CoPd2Te2 [Ibam] / r2SCAN meta-GGA / shear modulus 41 GPa / Young's modulus 108 GPa